Computed values

- wurtzite cadmium selenide (space group P6<sub>3</sub>mc), tantalum substitutional on cadmium: DD-RSH-CAM (remark: further charges may be stable) luminescence band width at 300 K for capture of a hole by the defect with charge +1 0.32 eV
- YAu<sub>5</sub> (space group Cm): DFT-r2SCAN partial DOS of Y 4d states at E<sub>F</sub> per eV and Y atom 0.91, partial DOS of Au 5d states at E<sub>F</sub> per eV and Au atom 0.13